## cubic Na3BiSe3 (space group P213, no. 198), carriers: electrons
HSE06 results
effective mass m* of electrons along the axis of smallest mass from the HSE06 hybrid functional: 1.45 m_e
HSE06 conduction-band effective mass in the heavy-mass direction: 1.45 m_e
electron density-of-states effective mass (HSE06): 2.83 m_e
assured HSE06 electron DOS effective mass: 2.83 m_e
HSE06 conduction-band complexity factor: 2.7
assured electron complexity factor (HSE06): 2.7

## antiperovskite Sr3GeO (space group Pnma, no. 62), carriers: both
HSE06 results
effective mass m* of electrons along the axis of smallest mass from the HSE06 hybrid functional: 0.15 m_e
HSE06 conduction-band effective mass in the heavy-mass direction: 0.45 m_e
electron density-of-states effective mass (HSE06): 0.28 m_e
assured HSE06 electron DOS effective mass: 0.28 m_e
HSE06 conduction-band complexity factor: 1.1
assured electron complexity factor (HSE06): 1.1